Calculated properties

With DFT-PBEsol, we obtain for omega-phase Ti a unit cell volume (3 atoms) of 49.45 Å³.
Calculations on PdAu₃ [#44] with DFT-PBEsol yield a cell volume (16 atoms) of 261.7 Å³ and a volume per atom of 16.35 Å³.
Calculations on KRhSe₂ [#166] with r²SCAN+rVV10 yield a cell volume (hexagonal axes) of 269.5 Å³, a number of atoms in the cell of 12 and a volume per atom of 22.46 Å³.
Calculations on Ta₂Ni₃PdAu₂ [#21] with DFT (r2SCAN) yield a volume of the unit cell (16 atoms) of 229.1 Å³ and a volume per atom of 14.32 Å³.
With DFT (r2SCAN), we obtain for IrAl₃ [#62] (remark: doubtful: it relaxed to a cell whose proportions differ from the given one's by over 8%) a unit-cell volume (16 atoms) of 244.7 Å³.
With AM05, we obtain for Au₅GaP [#123] a unit cell volume of 122.7 Å³, a number of atoms in the cell of 7 and a volume per atom of 17.52 Å³.
With r²SCAN+rVV10, we obtain for NaCuIn₂Te₄ [#82] a volume of the conventional unit cell of 534.2 Å³ and a number of formula units Z of 2.
Calculations on PdPtCu [#107] with DFT (r2SCAN) yield a unit-cell volume of 83.58 Å³, a number of atoms in the cell of 6 and a volume per atom of 13.93 Å³.
Calculations on La₂FeGe₄ [#38] with DFT-PBEsol yield a unit-cell volume (14 atoms) of 297.1 Å³.
Calculations on Hf₄CuSi [#124] with DFT (r2SCAN) yield a unit cell volume of 222.2 Å³ and a number of atoms in the cell of 12.
Calculations on Y₆Ag₂N [#14] with DFT (r2SCAN) yield a cell volume (Z = 2) of 450.0 Å³ and a volume per atom of 25.00 Å³.
With DFT (r2SCAN), we obtain for Hg5SeTe4 [Imm2] a volume of the unit cell of 686.4 Å³ and a number of atoms in the cell of 20.
Calculations on BeOsSi [#107] with DFT-PBEsol yield a cell volume of 67.59 Å³, a number of formula units Z of 2 and a volume per atom of 11.27 Å³.
With revPBE+D3, we obtain for topaz-OH (Al₂SiO₄(OH)₂) [#62] a unit cell volume of 359.5 Å³ and a number of atoms in the cell of 44.
With DFT (LDA), we obtain for NaCl-type MgSe a unit cell volume of 156.9 Å³, a number of atoms in the cell of 8 and a volume per atom of 19.61 Å³.
With DFT-PBEsol, we obtain for RbCa₂TaO₅ [#71] a unit cell volume of 259.8 Å³, a number of formula units Z of 2 and a volume per atom of 14.43 Å³.
Calculations on Li₆CS [#187] with SCAN yield a cell volume V (Z = 1) of 97.16 Å³.
With DFT (r2SCAN), we obtain for Ba₂LaNbO₆ [#14] a unit cell volume of 323.8 Å³, a number of atoms in the cell of 20 and a volume per atom of 16.19 Å³.
With vdW-DF-cx, we obtain for BaCaZnSn [#216] a volume of the conventional unit cell of 487.5 Å³ and a number of atoms in the cell of 16.
With DFT (r2SCAN), we obtain for CeIr₂ [#227] a volume of the conventional unit cell (Z = 8) of 436.3 Å³.
Calculations on ordered Cd₀.₅Zn₀.₅Te [#160] with DFT (r2SCAN) yield a conventional cell volume (hexagonal axes, 12 atoms) of 378.8 Å³.
Calculations on ScTiCu₄ZnAl [#123] with DFT (r2SCAN) yield a unit cell volume (8 atoms) of 110.7 Å³.
With SevenNet-l3i5 (machine-learned potential), we obtain for NbZn₂Al [#123] a unit cell volume (Z = 1) of 62.08 Å³ and a volume per atom of 15.52 Å³.
Calculations on Cs₃Na₂Sb₄ [#12] with r²SCAN+rVV10 yield a unit cell volume of 744.8 Å³, a number of formula units Z of 2 and a volume per atom of 41.38 Å³.